Computed values

Formula; Space group; Method; Volume-normalized absorption cross section of a small nanosphere in water (400–700 nm) [μm²/μm³]; Volume-normalized absorption cross section of a small nanosphere in water (700–1350 nm) [μm²/μm³]
silver nickel fluoride AgNiF4; Cmmm; r2SCAN+U; 12; 6.1
Heusler ScAu2Al; -; r2SCAN; 23; 4.5
HfPt8 intermetallic; I4/mmm; r2SCAN; 14; 3.7
Mg4In3Bi4 intermetallic; Immm; r2SCAN+rVV10; 10; 3.4
palladium platinum antimonide PdPt3Sb8; R-3; r2SCAN; 7.9; 2.2
palladium bismuth antimonide Pd8Bi2Sb; C2/m; r2SCAN; 19; 4.6
Ba2Pd5Ag5 intermetallic; Pmmm; r2SCAN; 19; 4.6
TaV2Ir intermetallic; P42/mmc; r2SCAN; 10; 2.9
Heusler Co2MnGa; -; r2SCAN; 8.1; 5.9
lutetium platinum germanide LuPtGe; Pnma; r2SCAN; 16; 7.6
strontium iridium antimonide Sr3Ir2Sb3; Cmcm; r2SCAN+rVV10; 20; 9.1
terbium cobalt silicide TbCo9Si4; I4/mcm; r2SCAN; 17; 5.0
YNb2Co2 intermetallic; I4/mmm; r2SCAN; 9.3; 5.2
Ca2Au2Sb; Immm; r2SCAN+rVV10; 17; 6.4
Ta2AuAl3 intermetallic; P63/mmc; r2SCAN; 11; 4.6
Ca2Rh3AuSn4 intermetallic; P-4m2; r2SCAN; 31; 5.4
hafnium titanium tin carbide HfTiSnC; P-3m1; r2SCAN; 13; 6.6
HfTa5Ru6 intermetallic; Cmmm; r2SCAN; 8.5; 5.6
CaPd2Ga2 intermetallic; I4/mmm; r2SCAN; 33; 4.2
Ta3Mn; P4/mmm; r2SCAN; 11; 4.6
Mg4Sn5; I4/mmm; r2SCAN; 6.2; 1.2
Sc2CoRh intermetallic; P4/mmm; r2SCAN; 15; 7.4
barium palladium indium antimonide BaPd2InSb; P4/nmm; r2SCAN; 32; 6.2
RhIr4Al5; P4/mmm; r2SCAN; 16; 6.5
CaZn5 intermetallic; P6/mmm; r2SCAN; 13; 6.1
Ag4Zn2Al3 intermetallic; C2/m; r2SCAN; 9.3; 3.3
lanthanum yttrium telluride LaY6Te8; Fm-3m; r2SCAN+rVV10; 12; 26
SiAsPo3; R-3; r2SCAN+rVV10; 9.8; 2.4
scandium silver silicide Sc2AgSi3; Fmmm; r2SCAN; 14; 5.1
CuInSn2 intermetallic; R3m; r2SCAN; 9.6; 2.3
GdMg2Ag; Fm-3m; r2SCAN; 20; 7.7
SrZnIn3 intermetallic; I4mm; r2SCAN; 11; 4.4